Calculated properties

(100)-oriented Mn4N3 surface (I4/mmm)
functional: DFT (r2SCAN)
electron work function: 3.5 eV

(001)-oriented rock-salt GdP surface, 11.3 Å film
functional: hybrid DFT (HSE06)
electron work function: 4.0 eV